DFT results

At the r2SCAN+rVV10 level, C$_{6}$H$_{8}$N$_{4}$S (C2/c) shows a conventional cell volume of 1418 Å³, a number of atoms in the cell of 152 and a volume per atom of 9.330 Å³.